compound  space group  case  functional  remark  result  observed
BaFe2I8  C2/m  -  r²SCAN+U+rVV10  -  E(VB) − E(VB−1) in the spin channel of the valence-band maximum 0.00 eV  -
SrAg2GeS2Se2  C2  -  PET-OMat-S (machine-learned potential)  -  lowest zone-centre optic mode frequency (negative when imaginary) 44.47 cm⁻¹  -
In5ZrSc6  Immm  -  r²SCAN  -  magnetization M 0.22 μ_B/atom  -
PbTe  Cmcm  -  r²SCAN+rVV10  -  energy above the convex hull 49 meV per atom; E_coh 3.24 eV/atom; mass density 8.23 g/cm³; formation energy with SOC -0.358 eV/atom  PbTe (Fm-3m): cohesive energy 465 kJ/mol, or 2.41 eV per atom (heats of formation), formation enthalpy -70.7 kJ/mol, or -0.366 eV/atom (298 K); PbTe (altaite, Fm-3m): density 8.16 g/cm³ (293 K)
CuMn5Ge2  Amm2  -  SevenNet-0 (machine-learned potential)  doubtful: it relaxed to a cell whose proportions differ from the given one's by over 8%  arithmetic mean of the Voigt and Reuss shear moduli 30.48 GPa; Young's modulus E in the Hill approximation 81.64 GPa; highest Gamma-point phonon wavenumber of the calculated cell 260.6 cm⁻¹; alloy formation enthalpy from the P63/mmc parent compounds Mn3Ge and Cu3Ge 83.20 meV per atom; ν_VRH 0.339; polycrystalline P-wave velocity 3.935 km/s  -
Tl2Ra3O5Cl2  I4/mmm  -  HSE06  -  calculated electronic band gap 0.00 eV  -
fcc Ti  -  -  PBEsol  -  calculated electronic band gap 0.00 eV  Ti (hexagonal): band gap 0 eV (a metal, no gap)
CaAl2Se4  Cccm  (011) surface  the study of adsorption in HSE06 (starting from r²SCAN's structures)  -  DFT-HSE06 adsorption energy of atomic oxygen 1.45 eV; DFT-HSE06 adsorption energy of atomic sulfur 0.50 eV; oxygen adsorption energy minus sulfur adsorption energy with the HSE06 hybrid functional 0.95 eV  -